{"formula": "C13H17NO2Se", "sg": "P-1", "xc": "r2SCAN+rVV10", "volume per atom [Å3/atom]": 9}
{"formula": "Mn2TaGa", "sg": "Fm-3m", "xc": "r2SCAN + SOC", "Mn orbital magnetic moment (spin quantization axis along a) [μB]": -0.017, "Ta orbital magnetic moment (spin quantization axis along a) [μB]": -0.054}
{"formula": "cubic antiperovskite Na3OCl(100) slab", "case": "a half layer of NaCl termination above Na2O, from the bulk band edges", "xc": "r2SCAN meta-GGA", "E_vac − E_CBM [eV]": 1.0}
{"formula": "BiCuO2", "sg": "P21/m", "case": "Bi_i", "xc": "r2SCAN+rVV10 with HSE06 band edges", "remark": "further charges may be stable", "zero-phonon line for hole capture in charge state -1 [eV]": 1.46, "Franck–Condon relaxation energy on hole trapping by the -1 charge state [eV]": 0.41, "avg. phonon energy (h⁺ capture at q = -1) [meV]": 26, "classical nonradiative hole-trapping barrier (defect charge -1 before capture) [eV]": 0.67, "PL peak position for radiative hole capture by the -1 charge state [eV]": 1.05, "PL band width W(300 K) for hole capture by the -1 state [eV]": 0.36}
{"formula": "MgSeO3·2H2O", "sg": "P21/c", "case": "holes", "xc": "HSE06 + SOC", "remark": "The holes are so heavy that they may hop rather than move in bands, which the calculation assumes", "thermopower at 600 K for a doping level of 1e+18 cm⁻³ [μV/K]": 792, "thermopower at 600 K for a doping level of 1e+19 cm⁻³ [μV/K]": 593, "thermopower at 600 K for a doping level of 1e+20 cm⁻³ [μV/K]": 396, "thermopower at 600 K for a doping level of 1e+21 cm⁻³ [μV/K]": 203}
{"formula": "ordered W0.5Mo0.5Co3", "sg": "P-6m2", "xc": "r2SCAN meta-GGA", "C11 [GPa]": 437, "C12 [GPa]": 184, "C13 [GPa]": 122, "C33 [GPa]": 457, "C44 [GPa]": 110}
{"formula": "K3Ac3PuSe8", "sg": "R-3m", "xc": "r2SCAN+rVV10", "distance between the nearest plutonium and selenium atoms [angstrom]": 2.86, "distance between the nearest actinium and selenium atoms [angstrom]": 3.10, "distance between the nearest potassium and selenium atoms [angstrom]": 3.33}
{"formula": "LaPd5Al2", "sg": "Immm", "xc": "r2SCAN meta-GGA", "plasma energy ħω_p [eV]": 4.23, "Fermi-surface rms average of vF [×10⁵ m/s]": 4.94, "resistivity–mean free path product (ρλ) [×10⁻¹⁶ Ω m²]": 15.2, "minimum unscreened plasma frequency [eV]": 3.55, "plasma frequency along the direction where it is highest [eV]": 5.14, "resistivity × MFP along the best axis [×10⁻¹⁶ Ω m²]": 11.4}
{"formula": "WRu2Co", "sg": "P4/mmm", "xc": "DFT (PBEsol)", "volume per atom [Å3/atom]": 13}
{"formula": "K2NpO2Cl4", "sg": "C2/m", "xc": "r2SCAN+U", "heat of formation [eV/atom]": -2.3}
{"formula": "Sr2BiTe", "sg": "Cmcm", "xc": "r2SCAN+rVV10", "plasma energy ħω_p [eV]": 2.29, "Fermi-surface rms average of vF [×10⁵ m/s]": 4.02, "resistivity–mean free path product (ρλ) [×10⁻¹⁶ Ω m²]": 41.8, "minimum unscreened plasma frequency [eV]": 0.99, "plasma frequency along the direction where it is highest [eV]": 3.46, "resistivity × MFP along the best axis [×10⁻¹⁶ Ω m²]": 19.2}
{"formula": "ordered Hf1.5Zr0.5BiAs", "sg": "P3m1", "xc": "r2SCAN meta-GGA", "heat of formation [eV/atom]": -0.8}